Calculated properties

[PBEsol+DMFT] VSi (Pnma, orthorhombic): electronic heat capacity coefficient γ = 5.814 mJ/(mol K²)
[DFT (r2SCAN)] KZn4(BO3)3 (P2/c, monoclinic): vibrational entropy (50 K) = 39 J/(mol K), vibrational entropy (100 K) = 114 J/(mol K), vibrational entropy (200 K) = 243 J/(mol K), vibrational entropy (298 K) = 347 J/(mol K), vibrational entropy (600 K) = 576 J/(mol K), vibrational entropy (1000 K) = 772 J/(mol K)
[PBEsol+DMFT] W2NiAl3 (R-3m, rhombohedral): electronic heat capacity coefficient γ = 6.426 mJ/(mol K²)
[PBEsol+DMFT] Ti4IrAg (P4/mmm): electronic heat capacity coefficient γ = 8.838 mJ/(mol K²)
[DFT (r2SCAN)] HfMoCr (Imma, orthorhombic): energy above hull = 53 meV/atom, cohesive energy = 5.19 eV/atom, states at Fermi level = 0.56 per eV per atom, unenhanced Sommerfeld coefficient = 3.99 mJ/(mol K²), density = 10.83 g/cm³, formation energy with spin-orbit coupling = -0.032 eV/atom
[DFT (r2SCAN)] Mo2CoB2 (Immm, orthorhombic): energy above hull = 0.0 meV/atom, cohesive energy = 6.13 eV/atom, states at Fermi level = 0.52 per eV per atom, unenhanced Sommerfeld coefficient = 6.15 mJ/(mol K²), density = 8.93 g/cm³
[DFT (r2SCAN)] Ba2CuZn2P3 (P6_3/mmc, hexagonal): isochoric heat capacity (50 K) = 66.4 J/(mol K), isochoric heat capacity (100 K) = 130.4 J/(mol K), isochoric heat capacity (200 K) = 176.0 J/(mol K), isochoric heat capacity (298 K) = 188.0 J/(mol K), isochoric heat capacity (600 K) = 196.8 J/(mol K), isochoric heat capacity (1000 K) = 198.4 J/(mol K)
[PET-OMAD-S (machine-learned potential)] MgLaYAl (F-43m, cubic): lowest optical phonon at the zone centre (negative if imaginary) = 132.6 cm⁻¹, mean linear thermal expansion coefficient at 300 K = 13.23 10⁻⁶/K, mean Grüneisen parameter at 300 K = 1.229, heat capacity at constant pressure at 300 K = 96.48 J/(mol K), entropy at 298.15 K = 149.60 J/(mol K)
[r2SCAN+rVV10] BiCuIn4Se8 (R3m, rhombohedral): energy above hull = 32 meV/atom, cohesive energy = 3.34 eV/atom, states at Fermi level = 0.03 per eV per atom, unenhanced Sommerfeld coefficient = 0.8 mJ/(mol K²), density = 6.21 g/cm³, formation energy with spin-orbit coupling = -0.541 eV/atom
[PBEsol+DMFT] Co4Pt5Cu (P4/mmm), +3% biaxial strain in the (001) plane, other dimensions held: electronic heat capacity coefficient γ = 240.4 mJ/(mol K²)
[PBEsol+DMFT] Ta8Co (I4/mmm): electronic heat capacity coefficient γ = 20.286 mJ/(mol K²)
[DFT (r2SCAN)] NdRh4B4 (P42/nmc): energy above hull = 49 meV/atom, states at Fermi level = 0.52 per eV per atom, unenhanced Sommerfeld coefficient = 10.98 mJ/(mol K²), density = 9.29 g/cm³